At the r²SCAN level, a (110)-oriented surface of MgPtIn [I4mm, #107] (14.7 Å film) shows a surface energy per unit area of 0.75 J m-2.